DFT results

r2SCAN+rVV10 predicts that ZrMo<sub>2</sub>O<sub>8</sub> (space group C2/m, no. 12) has a heat capacity C<sub>v</sub> at 50 K of 40 J/(mol K), a heat capacity C<sub>v</sub> at 100 K of 98 J/(mol K), a heat capacity C<sub>v</sub> at 200 K of 167 J/(mol K), a heat capacity C<sub>v</sub> at 298 K of 204 J/(mol K), a heat capacity C<sub>v</sub> at 600 K of 249 J/(mol K) and a heat capacity C<sub>v</sub> at 1000 K of 264 J/(mol K). Experimentally, ZrMo2O8 (cubic, Pa-3) has a heat capacity of 210.06 J/(mol K) (298.15 K).